* intermetallic PtCu₃Al₄ [Im-3m, cubic]: r2SCAN unit-cell volume 212.9 Å³, number of formula units Z 2